Simulation summary

* Sr2Sb2O2Te3 [C2/m]: HSE06 + SOC undoped thermopower S at 600 K with relaxation time inversely proportional to the DOS 370 μV/K, undoped thermopower S at 900 K with relaxation time inversely proportional to the DOS 246 μV/K
* ScNi4P3 [P4/mmm]: DFT (r2SCAN) mean imaginary part of the interband dielectric function from 800 to 2500 nm 18
* ordered Ba0.25Ca0.75Se [P63/mmc], at a temperature of 300 K: r2SCAN+rVV10 50% thermal conductivity accumulation frequency 71 1/cm, 90% thermal conductivity accumulation frequency 124 1/cm
* K2Hf(BO3)2 [R-3m]: DFT (r2SCAN) computed minimum vertical gap between the valence and conduction bands 4.67 eV, computed E_gap with SO coupling 4.65 eV
* rock-salt CsF [Fm-3m]: HSE06+D3 K0 27 GPa [measured: bulk modulus = 23.5 GPa (rock-salt)]
* HfMnSb2 [P-3m1]: DFT (r2SCAN) Mn-projected spin moment magnitude from a calculation with spin-orbit coupling 4.07 Bohr magnetons, net spin moment μS from a spin-orbit calculation 4.27 μB per formula unit
* LiTlCl4 [P-42c]: r2SCAN+rVV10 mh (∥ ab) 2.6 m₀, mh* (∥ c) 4.5 m₀
* NaZn2InTe4 [I-42m]: hybrid DFT (HSE06) computed minimum vertical gap between the valence and conduction bands 1.84 eV
* NaCaIrH6 [F-43m]: r2SCAN shifted to the HSE06 gap + SOC photon energy at which the direct absorption coefficient reaches 10 μm⁻¹ 5.79 eV, direct absorption coefficient at 589 nm 0.00 per μm, η_max of an ideal 0.5 μm thick solar cell (direct transitions only) 0.0 %
* ZrSi2O6 [C2/c], substitutional phosphorus on the silicon site (PSi): r2SCAN with HSE06 band edges (remark: further charges may be stable) charge-state transition level (+1/0) referenced to the VBM 5.03 eV, charge-state transition level (+1/0) under the CBM 1.75 eV
* KCu4Cl7 [Pmn21]: r2SCAN+U+rVV10 electron occupation of the 3p subshell per potassium atom 6.0, potassium 3p band centre (filled states only, Fermi level at zero) -12.99 eV, electron occupation of the 3d subshell per copper atom 9.6, copper 3d band centre (filled states only, Fermi level at zero) -2.71 eV, electron occupation of the 3p subshell per chlorine atom 5.6, chlorine 3p band centre (filled states only, Fermi level at zero) -3.20 eV
* PtPd2Au [P4/mmm], +3% biaxial (001) strain at constant perpendicular cell length: DFT (r2SCAN) density of states within about 0.2 eV of the Fermi energy 1.526 states/eV per atom, average Fermi velocity 2.499 10⁵ m/s, ΔE vs. the undeformed cell 32.48 meV atom⁻¹, direction-averaged in-plane stress σip (positive for tension) 10.11 GPa